Simulation summary

monoclinic FeLi4NbO6 (space group No. 5); r2SCAN+U shifted to the HSE06 gap; energy at which direct absorption first reaches 1 per micrometre: 3.90 eV; calculated excess of the optical onset over the energy gap: 0.13 eV; energy at which direct absorption first reaches 10 per micrometre: 4.71 eV; α at 589 nm (direct transitions only): 0.00 per μm; ideal PCE at 0.5 μm absorber thickness (direct transitions only): 0.1 %
film of cubic AlAs(100) on cubic ZnSe(100), lattice match 2; HSE06 (remark: this method missed its lab check); electron barrier from ZnSe into AlAs: -0.19 eV
triclinic Nb5P8Ta3 (space group No. 1), neutral Nb_Ta (site 1 of 2), 32-atom supercell; HSE06; calculated energy separation between the highest filled and lowest empty states: 0.065 eV
rhombohedral SSb2Te2 (space group No. 166); r2SCAN+rVV10; Sb c-axis RMS displacement at 298 K: 0.137 Å; u_rms,⊥c(Sb, 298 K): 0.117 Å; Te c-axis RMS displacement at 298 K: 0.113 Å; u_rms,⊥c(Te, 298 K): 0.111 Å; S c-axis RMS displacement at 298 K: 0.130 Å; u_rms,⊥c(S, 298 K): 0.138 Å
hexagonal DyGe6Mn6 (space group No. 191); r2SCAN; largest sphere-integrated spin magnetic moment (4f moments omitted): 2.45 μ_B; energy of the most stable non-altermagnetic spin configuration with respect to the most stable altermagnetic one: -171 meV per magnetic atom
cubic Ba2PtSr6 (space group No. 225); r2SCAN; heat of formation: -0.27 eV/atom
(411)-oriented cubic Sc4Si3 surface (space group No. 220); r2SCAN; surface energy: 1.63 J m⁻²
monolayer MoTe2 on PdBi2; r2SCAN+rVV10; energy per unit area to separate the interface into unrelaxed slabs: 0.349 J m⁻²; monolayer–substrate separation: 3.674 Å; WF of the contact: 3.835 eV; vacuum-level shift ΔE_vac upon sheet adsorption: 0.238 eV
cubic PbSe(110) covered by cubic YB12(110); r2SCAN+rVV10 (remark: this method failed a lab check: work of separation); work of separation W_sep: 1.54 J m⁻²
B2 RuGa (space group Pm-3m), (110) surface, sites: 1; RPA, on RPBE's structures; RPA adsorption energy of F: 0.07 eV
monoclinic Br4F2Rb2W (space group No. 12); r2SCAN+U+rVV10; energy above the ground-state hull: 22 meV/atom; volumetric mass density: 4.82 g cm⁻³
monoclinic C3Ge3Sc4Ta2 (space group No. 15); r2SCAN; product of resistivity and electron mean free path along the least favourable axis: 62.7 ×10⁻¹⁶ Ω m²